DFT results

We ran r2SCAN+U on wolframite-type MnReO4 [P2/c] and found that its modulus of rigidity is 59.7 GPa, its elastic modulus (E) is 155 GPa, its Poisson's ratio (μ) is 0.30, its calculated density is 7.39 g/cm3, its bulk modulus is 128 GPa and its elastic anisotropy (universal index) is 0.20.
When Ag(111) on HfO2(100) (polar orthorhombic hafnia structure) is calculated with r2SCAN+rVV10 (remark: this method failed a lab check: a work of adhesion's change between two substrates), the ideal work of separation (W_sep) is 0.690 J m-2, the effective work of adhesion min(W_sep, 2γ_metal) is 0.685 J m-2 and the Young's contact angle is 117 deg.